| compound | space group | system | method | result |
|---|---|---|---|---|
| SnCaLa2O6 | R-3 | - | r²SCAN | lowest q = 0 optical phonon frequency ν_opt (minus sign if imaginary) 92.57 cm⁻¹; mean coefficient of linear thermal expansion at room temperature 0.798 ppm/K; Gruneisen gamma at room temperature 0.111; Cp at room temperature 204.3 J/(mol K); S_298.15 238.2 J/(mol K) |
| Sn3Ni2 | P6_3/mmc | - | PET-OMAD-S (machine-learned potential) | lowest q = 0 optical phonon frequency ν_opt (minus sign if imaginary) 63.22 cm⁻¹; mean coefficient of linear thermal expansion at room temperature 14.98 ppm/K; Gruneisen gamma at room temperature 2.119; Cp at room temperature 122.80 J/(mol K); S_298.15 185.40 J/(mol K) |
| Cu2LiSi | Fm-3m | at 20 GPa | PET-OMAD-S (machine-learned potential) | lowest q = 0 optical phonon frequency ν_opt (minus sign if imaginary) 187.5 cm⁻¹; mean coefficient of linear thermal expansion at room temperature 10.60 ppm/K; Gruneisen gamma at room temperature 1.861; Cp at room temperature 83.16 J/(mol K); S_298.15 88.84 J/(mol K) |
| InAl4As3Sb2 | Imm2 | - | PET-OMAD-S (machine-learned potential) | lowest q = 0 optical phonon frequency ν_opt (minus sign if imaginary) 48.02 cm⁻¹; mean coefficient of linear thermal expansion at room temperature 3.126 ppm/K; Gruneisen gamma at room temperature 0.370; Cp at room temperature 228.0 J/(mol K); S_298.15 334.8 J/(mol K) |
| InYSe2 | R-3m | - | PET-OMAD-S (machine-learned potential) | lowest q = 0 optical phonon frequency ν_opt (minus sign if imaginary) 50.71 cm⁻¹; mean coefficient of linear thermal expansion at room temperature 22.11 ppm/K; basal-plane linear expansion coefficient α⊥ at room temperature 13.16 ppm/K; c-axis coefficient of thermal expansion (CTE) at room temperature 39.99 ppm/K; Gruneisen gamma at room temperature 1.758; Cp at room temperature 100.64 J/(mol K) |
| Sn2Sc6O | Fm-3m | - | GGA-PBEsol | lowest q = 0 optical phonon frequency ν_opt (minus sign if imaginary) 102.4 cm⁻¹; mean coefficient of linear thermal expansion at room temperature 12.12 ppm/K; Gruneisen gamma at room temperature 1.550; Cp at room temperature 219.33 J/(mol K); S_298.15 289.80 J/(mol K) |
| GaMg3N | Pm-3m | - | GGA-PBEsol | lowest q = 0 optical phonon frequency ν_opt (minus sign if imaginary) 158.4 cm⁻¹; mean coefficient of linear thermal expansion at room temperature 14.20 ppm/K; Gruneisen gamma at room temperature 1.416; Cp at room temperature 111.40 J/(mol K); S_298.15 128.40 J/(mol K) |
| MoSi2-type PdTi2 | - | - | PET-OMAD-S (machine-learned potential) | lowest q = 0 optical phonon frequency ν_opt (minus sign if imaginary) 157.3 cm⁻¹; mean coefficient of linear thermal expansion at room temperature 11.77 ppm/K; Gruneisen gamma at room temperature 1.925; Cp at room temperature 71.04 J/(mol K); S_298.15 95.13 J/(mol K) |
| Si2CGe | Fmm2 | - | GGA-PBEsol | lowest q = 0 optical phonon frequency ν_opt (minus sign if imaginary) 150.8 cm⁻¹; mean coefficient of linear thermal expansion at room temperature 3.033 ppm/K; Gruneisen gamma at room temperature 0.532; Cp at room temperature 75.60 J/(mol K); S_298.15 76.24 J/(mol K) |
| Al3PAsSb | Cm | - | GGA-PBEsol | lowest q = 0 optical phonon frequency ν_opt (minus sign if imaginary) 73.46 cm⁻¹; mean coefficient of linear thermal expansion at room temperature 3.171 ppm/K; Gruneisen gamma at room temperature 0.433; Cp at room temperature 131.58 J/(mol K); S_298.15 167.22 J/(mol K) |
| K2ScRuO6 | Fm-3m | - | GGA-PBEsol | lowest q = 0 optical phonon frequency ν_opt (minus sign if imaginary) 142.9 cm⁻¹; mean coefficient of linear thermal expansion at room temperature 8.356 ppm/K; Gruneisen gamma at room temperature 1.334; Cp at room temperature 203.7 J/(mol K); S_298.15 204.0 J/(mol K) |
| Lu3MgN | Pm-3m | - | GGA-PBEsol | lowest q = 0 optical phonon frequency ν_opt (minus sign if imaginary) 87.73 cm⁻¹; mean coefficient of linear thermal expansion at room temperature 8.938 ppm/K; Gruneisen gamma at room temperature 1.194; Cp at room temperature 119.05 J/(mol K); S_298.15 177.55 J/(mol K) |
| Ga2Mg6N | Fm-3m | - | PET-OMAD-S (machine-learned potential) | lowest q = 0 optical phonon frequency ν_opt (minus sign if imaginary) 79.32 cm⁻¹; mean coefficient of linear thermal expansion at room temperature 19.06 ppm/K; Gruneisen gamma at room temperature 1.472; Cp at room temperature 207.45 J/(mol K); S_298.15 262.44 J/(mol K) |
| PdNiMg2 | Fm-3m | - | r²SCAN | lowest q = 0 optical phonon frequency ν_opt (minus sign if imaginary) 133.8 cm⁻¹; mean coefficient of linear thermal expansion at room temperature 14.93 ppm/K; Gruneisen gamma at room temperature 1.746; Cp at room temperature 95.04 J/(mol K); S_298.15 122.20 J/(mol K) |
| Ir2Ru | P-3m1 | - | GGA-PBEsol | lowest q = 0 optical phonon frequency ν_opt (minus sign if imaginary) 94.33 cm⁻¹; mean coefficient of linear thermal expansion at room temperature 6.246 ppm/K; basal-plane linear expansion coefficient α⊥ at room temperature 6.105 ppm/K; c-axis coefficient of thermal expansion (CTE) at room temperature 6.528 ppm/K; Gruneisen gamma at room temperature 2.422; Cp at room temperature 73.92 J/(mol K) |
| Ru6WTi | P4/mmm | - | PET-OMAD-S (machine-learned potential) | lowest q = 0 optical phonon frequency ν_opt (minus sign if imaginary) 115.7 cm⁻¹; mean coefficient of linear thermal expansion at room temperature 8.277 ppm/K; Gruneisen gamma at room temperature 2.442; Cp at room temperature 192.40 J/(mol K); S_298.15 262.00 J/(mol K) |